Within DFT (LDA), C15 Co2Ta is found to have a magnetic moment of 0.33 μB per formula unit.

Within DFT-r2SCAN, ZnGa2S4 (P-42m) is found to have a magnetic moment of 0.00 μB per formula unit.

Within DFT-r2SCAN, Cu2MgDy2 (P4/mbm) (remark: 4f moments left out) is found to have a magnetic moment of 0.00 μB per formula unit.

Within DFT-r2SCAN, Sn2GaNb5 (I4/mcm) is found to have a magnetic moment of 0.00 μB per formula unit.

Nb2N3 (Pnma) was studied in DFT-r2SCAN, where its magnetic moment equals 0.00 μB per formula unit.

CoMgNaF5 (Cm) was studied in DFT-PBE, where its magnetic moment equals 0.00 μB per formula unit.

AlPt2Tm (P6_3/mmc) was studied in DFT-r2SCAN (remark: 4f moments left out), where its magnetic moment equals 0.00 μB per formula unit.

Zr15TaO32 (P1) was studied in PBE0 (remark: the magnetic order is undecided), where its magnetic moment equals 1.00 μB per formula unit.

SnMg2F6 (P-31m) was studied in r2SCAN+rVV10, where its magnetic moment equals 0.00 μB per formula unit.

InY3O6 (R-3) was studied in HSEsol, where its magnetic moment equals 0.00 μB per formula unit.

ThBe2C2 (Fddd) was studied in DFT-PBE, where its magnetic moment equals 0.00 μB per formula unit.

Within DFT-r2SCAN, FeRuCo16 (C2/m) (remark: another spin order may be lower) is found to have a magnetic moment of 33.77 μB per formula unit.

tungsten aluminium boride (Cmcm) was studied in DFT-r2SCAN, where its magnetic moment equals 0.00 μB per formula unit.

Au4Mg2Ba (I4/mmm) was studied in DFT-r2SCAN, where its magnetic moment equals 0.00 μB per formula unit.

Ta2NiS5 (Cmcm) was studied in r2SCAN+rVV10, where its magnetic moment equals 0.00 μB per formula unit.

Within DFT-r2SCAN, BaAgSb (P63/mmc) is found to have a magnetic moment of 0.00 μB per formula unit.

Within DFT-r2SCAN, Cu3PtU2Si4 (P-4m2) is found to have a magnetic moment of 0.00 μB per formula unit.

Co2CrV (Fm-3m) was studied in DFT-r2SCAN, where its magnetic moment equals 4.94 μB per formula unit.

Cu2CaF9 (P321) was studied in DFT-r2SCAN, where its magnetic moment equals 0.00 μB per formula unit.

Within r2SCAN+rVV10, Mg2PoTe (Pbam) is found to have a magnetic moment of 0.00 μB per formula unit.

Na2CoS2 (P-4m2) was studied in DFT-r2SCAN, where its magnetic moment equals 0.00 μB per formula unit.

CrCoS2Br2 (Pmm2) was studied in HSE03 (remark: another spin order may be lower), where its magnetic moment equals 3.0 μB per formula unit.

sanmartinite (zinc tungsten oxide) was studied in r2SCAN+D4, where its magnetic moment equals 0.00 μB per formula unit.

LaSbO3 (Pnma) was studied in PBE0, where its magnetic moment equals 0.00 μB per formula unit.